[r²SCAN+rVV10] CsKS (space group Pnma, no. 62): occupation n_5p per Cs atom = 5.9, cesium 5p band centre (filled states only, valence band top at zero) = -8.30 eV, occupation n_3p per K atom = 6.0, potassium 3p band centre (filled states only, valence band top at zero) = -13.28 eV, occupation n_3p per S atom = 5.4, sulfur 3p band centre (filled states only, valence band top at zero) = -0.35 eV
[r²SCAN] Sc₃OsO (space group Cmcm, no. 63): occupation n_3d per Sc atom = 1.8, occupied Sc 3d band center relative to the Fermi level = -2.24 eV, occupation n_5d per Os atom = 7.3, occupied Os 5d band center relative to the Fermi level = -2.29 eV, occupation n_2p per O atom = 5.0, occupied O 2p band center relative to the Fermi level = -6.12 eV
[r²SCAN+rVV10] C₁₈H₁₀BF₂N₃ (space group P-1, no. 2): occupation n_2p per N atom = 3.4, nitrogen 2p band centre (filled states only, valence band top at zero) = -5.12 eV, occupation n_2p per F atom = 5.5, fluorine 2p band centre (filled states only, valence band top at zero) = -5.35 eV
[r²SCAN+U] Fe₄O₄(AsO₄)₃ (space group P-43m, no. 215): occupation n_2p per O atom = 4.9, oxygen 2p band centre (filled states only, valence band top at zero) = -2.69 eV
[r²SCAN+U+rVV10] Rb₂MnI₄ (space group P2₁/m, no. 11): occupation n_4p per Rb atom = 6.0, rubidium 4p band centre (filled states only, valence band top at zero) = -10.07 eV, occupation n_3d per Mn atom = 5.3, manganese 3d band centre (filled states only, valence band top at zero) = -3.47 eV, occupation n_5p per I atom = 5.6, iodine 5p band centre (filled states only, valence band top at zero) = -1.27 eV
[r²SCAN+U] InNpBr4 (space group C2/c): occupation n_4p per Br atom = 5.3, bromine 4p band centre (filled states only, valence band top at zero) = -2.46 eV
[r²SCAN+rVV10] CsAs₂Te (space group P2₁/m, no. 11): occupation n_5s per Te atom = 1.8, tellurium 5s band centre (filled states only, valence band top at zero) = -9.78 eV, occupation n_5p per Te atom = 4.7, tellurium 5p band centre (filled states only, valence band top at zero) = -1.09 eV
[r²SCAN] Mg2In6Ga (space group C2/m): occupation n_4p per Ga atom = 2.1, occupied Ga 4p band center relative to the Fermi level = -3.28 eV
[r²SCAN] Ta₄AuZnC₂ (space group P-6m2, no. 187): occupation n_5d per Ta atom = 4.0, occupied Ta 5d band center relative to the Fermi level = -3.39 eV, occupation n_5d per Au atom = 9.5, occupied Au 5d band center relative to the Fermi level = -5.03 eV, occupation n_3d per Zn atom = 9.9, occupied Zn 3d band center relative to the Fermi level = -6.93 eV
[r²SCAN+rVV10] C₁₂H₁₇ClN₃O₆ (space group Fdd2, no. 43): occupation n_2p per C atom = 2.7, carbon 2p band centre (filled states only, valence band top at zero) = -5.85 eV, occupation n_1s per H atom = 0.6, hydrogen 1s band centre (filled states only, valence band top at zero) = -5.93 eV, occupation n_2p per O atom = 4.6, oxygen 2p band centre (filled states only, valence band top at zero) = -4.41 eV
[r²SCAN] Zr₂NbIn (space group P4/mmm, no. 123): occupation n_4d per Zr atom = 3.1, occupied Zr 4d band center relative to the Fermi level = -1.55 eV, occupation n_4d per Nb atom = 4.3, occupied Nb 4d band center relative to the Fermi level = -1.36 eV, occupation n_5s per In atom = 1.1, occupied In 5s band center relative to the Fermi level = -6.31 eV
[r²SCAN+rVV10] TlPbYBr₆ (space group P-31c, no. 163): occupation n_4d per Y atom = 1.7, occupation n_4p per Br atom = 5.4, bromine 4p band centre (filled states only, valence band top at zero) = -1.85 eV
[r²SCAN+U] ZnNi₂F₆ (space group P4₂/mnm, no. 136): occupation n_3d per Zn atom = 10, zinc 3d band centre (filled states only, valence band top at zero) = -3.20 eV, occupation n_3d per Ni atom = 8.1, nickel 3d band centre (filled states only, valence band top at zero) = -1.66 eV, occupation n_2p per F atom = 5.8, fluorine 2p band centre (filled states only, valence band top at zero) = -3.26 eV
[r²SCAN+rVV10] C₃H₉AlO₉ (space group R-3, no. 148): occupation n_2p per O atom = 4.8, oxygen 2p band centre (filled states only, valence band top at zero) = -3.15 eV
[r²SCAN+U] CoFeF₆ (space group P-1, no. 2): occupation n_3d per Co atom = 6.6, cobalt 3d band centre (filled states only, valence band top at zero) = -4.38 eV, occupation n_3d per Fe atom = 5.5, iron 3d band centre (filled states only, valence band top at zero) = -5.09 eV, occupation n_2p per F atom = 5.7, fluorine 2p band centre (filled states only, valence band top at zero) = -2.32 eV
[r²SCAN+rVV10] NpO2F2 (space group R-3m): occupation n_6d per Np atom = 1.5, neptunium 6d band centre (filled states only, valence band top at zero) = -4.26 eV, occupation n_5f per Np atom = 3.7, neptunium 5f band centre (filled states only, valence band top at zero) = -1.95 eV, occupation n_2p per O atom = 4.2, oxygen 2p band centre (filled states only, valence band top at zero) = -3.05 eV
[r²SCAN+rVV10] K₂Ag₂HfTe₄ (space group C222, no. 21): occupation n_3p per K atom = 6.0, potassium 3p band centre (filled states only, valence band top at zero) = -14.47 eV, occupation n_4d per Ag atom = 9.9, silver 4d band centre (filled states only, valence band top at zero) = -4.20 eV, occupation n_5d per Hf atom = 3.0, hafnium 5d band centre (filled states only, valence band top at zero) = -2.34 eV
[r²SCAN+rVV10] C₁₅H₁₄FNO₄ (space group Pc, no. 7): occupation n_2p per C atom = 2.6, carbon 2p band centre (filled states only, valence band top at zero) = -4.72 eV, occupation n_1s per H atom = 0.7, hydrogen 1s band centre (filled states only, valence band top at zero) = -5.22 eV, occupation n_2p per O atom = 4.5, oxygen 2p band centre (filled states only, valence band top at zero) = -3.54 eV
[r²SCAN] YAg₂In (space group P6₃/mmc, no. 194): occupation n_4d per Y atom = 2.1, occupied Y 4d band center relative to the Fermi level = -2.22 eV, occupation n_4d per Ag atom = 9.7, occupied Ag 4d band center relative to the Fermi level = -5.29 eV, occupation n_5s per In atom = 1.3, occupied In 5s band center relative to the Fermi level = -5.95 eV
[r²SCAN] La2ZrRh4As3 (space group P-4m2): occupation n_5d per La atom = 2.2, occupied La 5d band center relative to the Fermi level = -2.68 eV, occupation n_4f per La atom = 0.2, occupied La 4f band center relative to the Fermi level = -2.01 eV, occupation n_4d per Zr atom = 3.0, occupied Zr 4d band center relative to the Fermi level = -2.77 eV
[r²SCAN] RaScF₅ (space group Cmcm, no. 63): occupation n_3d per Sc atom = 1.0, scandium 3d band centre (filled states only, valence band top at zero) = -3.09 eV, occupation n_2p per F atom = 5.7, fluorine 2p band centre (filled states only, valence band top at zero) = -2.16 eV
[r²SCAN] NaBaScSi₂O₇ (space group P2₁/m, no. 11): occupation n_2p per O atom = 5.2, oxygen 2p band centre (filled states only, valence band top at zero) = -2.17 eV
[r²SCAN] Sr2MnPt3Ga4 (space group P-4m2): occupation n_4p per Ga atom = 2.4, occupied Ga 4p band center relative to the Fermi level = -2.96 eV
[r²SCAN+rVV10] Ag₂MoO₂F₄ (space group C2/m, no. 12): occupation n_4d per Ag atom = 9.9, silver 4d band centre (filled states only, valence band top at zero) = -1.52 eV, occupation n_4d per Mo atom = 3.2, molybdenum 4d band centre (filled states only, valence band top at zero) = -5.68 eV, occupation n_2p per O atom = 4.8, oxygen 2p band centre (filled states only, valence band top at zero) = -2.94 eV